We ran PBEsol+DMFT on tetragonal Ti$_2$Nb$_2$CN$_3$ (#123) and found that its electronic heat capacity coefficient γ is 9.112 mJ/(mol K²).
We ran r²SCAN on orthorhombic intermetallic BaSrZn$_{10}$ (#47) and found that its energy above hull is 54 meV/atom, its cohesive energy is 1.75 eV/atom, its states at Fermi level is 0.37 per eV per atom, its unenhanced Sommerfeld coefficient is 10.6 mJ/(mol K²) and its density is 6.42 g/cm³.
When tetragonal intermetallic CaInPd$_2$ (#123) is calculated with PET-OMAD-S (machine-learned potential), the mean linear thermal expansion coefficient at 300 K is 18.73 10⁻⁶/K, the mean Grüneisen parameter at 300 K is 2.362, the heat capacity at constant pressure at 300 K is 100.20 J/(mol K) and the entropy at 298.15 K is 166.72 J/(mol K).
When Zr2TiBi (P4/mmm) is calculated with r²SCAN, the energy above hull is 62 meV/atom, the cohesive energy is 4.85 eV/atom, the states at Fermi level is 0.57 per eV per atom, the unenhanced Sommerfeld coefficient is 5.36 mJ/(mol K²), the density is 8.19 g/cm³ and the formation energy with spin-orbit coupling is -0.233 eV/atom.